Simulation summary

Compound	Space group	Case	Theory	Theoretical band gap [eV]
tetragonal In5Ni2Zr	I4/mmm	biaxially strained by +1.5% in the (001) plane, cell otherwise fixed	AM05	0.00